First-principles data

Ga3AlN4 (space group Pmm2) by GGA-PBEsol -> unit cell volume 89.17 Å³, number of formula units Z 1
AlLaTe3 (space group I-4m2, #119) by GGA-PBE -> volume of the conventional unit cell (Z = 2) 375.7 Å³